HSE06 predicts that Cu3AgP8 (P-1) has a conventional cell volume (24 atoms) of 404.9 Å³ and a volume per atom of 16.87 Å³.

r²SCAN gives K2Ca(CO3)2 (R-3m) a cell volume V (hexagonal axes) of 450.8 Å³ and a number of formula units Z of 3.

r²SCAN predicts that ScHf2N2 (Immm) has a unit cell volume of 140.4 Å³ and a number of atoms in the cell of 10.

PET-MAD-S 1.6 (machine-learned potential) predicts that BaLa2Se4 (Fd-3m) has a volume of the unit cell (Z = 8) of 2114 Å³.

MACE-MPA-0 (machine-learned potential) predicts that C15 PuNi2 has a unit cell volume of 362.8 Å³, a number of formula units Z of 8 and a volume per atom of 15.12 Å³.

rigid-ion Morse (force field) predicts that LiNbO3-type MgSiO3 has a unit cell volume (hexagonal axes, Z = 6) of 266.9 Å³.

r²SCAN gives Ca9In10Si12O48 (F222) a volume of the unit cell of 3716 Å³, a number of formula units Z of 4 and a volume per atom of 11.76 Å³.

SOGGA predicts that AgNiIn2 (P-6m2) has a unit cell volume of 70.26 Å³, a number of atoms in the cell of 4 and a volume per atom of 17.56 Å³.

r²SCAN gives Y5Ni2Tl (I4/mcm) a conventional cell volume of 793.9 Å³ and a number of atoms in the cell of 32.

r²SCAN gives Ru2Os8B13H (R3m) a cell volume (hexagonal axes, 72 atoms) of 682.6 Å³ and a volume per atom of 9.480 Å³.

HSE06+D3 predicts that beta-HgI2 has a unit-cell volume (12 atoms) of 448.8 Å³.

PBEsol predicts that CaYRu2Si2 (P4mm) has a volume of the conventional unit cell of 114.6 Å³ and a number of atoms in the cell of 6.

PBE predicts that WMoO6 (P4mm) has a unit-cell volume of 115.5 Å³, a number of atoms in the cell of 8 and a volume per atom of 14.44 Å³.

LDA gives Be4SeO7 (F-43m) a conventional cell volume (Z = 4) of 400.7 Å³ and a volume per atom of 8.348 Å³.

r²SCAN gives Ca15OsO16 (P4/mmm) a unit cell volume of 428.5 Å³ and a number of formula units Z of 1.

PBE+D3(BJ) gives GaInBAs3 (P63mc) a unit-cell volume (Z = 2) of 222.8 Å³.

r2SCAN+rVV10 predicts that defect chalcopyrite HgIn2Te4 (I-4) has a unit cell volume of 492.0 Å³, a number of formula units Z of 2 and a volume per atom of 35.14 Å³.

LDA gives Sn2GeSSe5 (P3m1) a volume of the conventional unit cell (9 atoms) of 206.1 Å³ and a volume per atom of 22.90 Å³.

PBE gives Ga2AsSb (P3m1) a unit cell volume of 107.8 Å³ and a number of formula units Z of 1.

PBEsol predicts that rocksalt InN has a cell volume (Z = 4) of 99.96 Å³.

BEEF-vdW predicts that Cd7Sn3 (C2/m) has a volume of the unit cell (20 atoms) of 511.5 Å³.

r²SCAN gives Cs8Mg32Sb3As21 (P4/mmm) a cell volume of 1777 Å³ and a number of atoms in the cell of 64.

PBE gives α-Sn (Fd-3m) a cell volume V of 294.5 Å³ and a number of atoms in the cell of 8.

r²SCAN predicts that Ta2MoWN2 (P4mm) has a unit-cell volume of 74.59 Å³ and a number of formula units Z of 1.